Simulation summary

CaPtGa [Pnma] by r²SCAN => quadrupole coupling size (Ga) 15.0 MHz, highest NQR line (Ga) 7.99 MHz
Sr2Co2O5 [Pnma] by r2SCAN+U => largest altermagnetic splitting 0.18 eV, mean altermagnetic splitting 0.020 eV, lead of the best altermagnetic order over the best other 14.7 meV per magnetic atom
C16H11NO [P-1] by r2SCAN+rVV10 => volume 10.3 Å³ per atom
Ti2RhIrAs2 [Pm] by r2SCAN shifted to the HSE06 gap => calculated onset above band gap 0.44 eV, onset of direct absorption at 10 per μm 2.67 eV, direct absorption at 589 nm 0.16 per μm, efficiency of an ideal solar cell 0.5 μm thick by direct absorption 14.7 %
TiIr [P4/mmm] by r²SCAN => density of states within about 0.4 eV of the Fermi level 0.858 states/eV per atom
CuAlTeSe [Cc], missing Te atom by HSE06 (remark: further charges may be stable) => transition level above valence band (+2/0) 0.43 eV, transition level below conduction band (+2/0) 1.73 eV
Y2NiRhO6 [C2/m] by r2SCAN+U => distance to the next valence band of its spin 0.02 eV
Ti2ZnIn [P4/mmm] by PET-MAD-S 1.6 (machine-learned potential) => lowest optical phonon at the zone centre (negative if imaginary) 133.5 cm⁻¹
Sc5N4 [R-3m] by r²SCAN => states at the Fermi level per eV per atom of its element (Sc 3d) 0.45, states at the Fermi level per eV per atom of its element (N 2p) 0.037
NiRhP [P4/nmm] by r2SCAN with spin–orbit coupling (remark: The undoped crystal's own electrons and holes change the coefficient by 10 μV/K or more up to 10²¹ per cm³ at 300 K, up to 10²¹ at 600 K and up to 10²¹ at 900 K, and the second set's often at heavier doping and lower temperature too. Those values, of which some even have their sign reversed, hang on the overlap, and on giving electrons and holes the same relaxation time. r2SCAN can close a real gap) => undoped Seebeck coefficient (a, 300 K) -7 μV/K, undoped Seebeck coefficient (a, 600 K) -14 μV/K, undoped Seebeck coefficient (a, 900 K) -18 μV/K, undoped Seebeck coefficient (c, 300 K) -3 μV/K, undoped Seebeck coefficient (c, 600 K) -6 μV/K, undoped Seebeck coefficient (c, 900 K) -9 μV/K
LiTl2CrF6 [Fm-3m] by r2SCAN+U => effective density of valence states at 300 K 1.6e+20 per cm³, distance to the next valence band of its spin 0.07 eV, distance to the valence top of the other spin 0.46 eV
WMo2Te4Se2 [P3m1] by r2SCAN with spin–orbit coupling (remark: The undoped crystal's own electrons and holes change the coefficient by 10 μV/K or more up to 10¹⁹ per cm³ at 600 K and up to 10²⁰ at 900 K, and the second set's often at heavier doping and lower temperature too. Those values, of which some even have their sign reversed, hang on the gap, and on giving electrons and holes the same relaxation time. r2SCAN usually makes a gap too narrow. HSE06 gives these bands a gap of 0.71 eV) => undoped conductivity over relaxation time (300 K) 0.00021 ×10¹⁸ per Ω m s, undoped conductivity over relaxation time (600 K) 0.057 ×10¹⁸ per Ω m s, undoped conductivity over relaxation time (900 K) 0.47 ×10¹⁸ per Ω m s